Simulation summary

## Ti2Co5NiAl4 intermetallic (I4/mmm), +1% [001] uniaxial strain
HSE06 results
volume: 11.8 Å³ per atom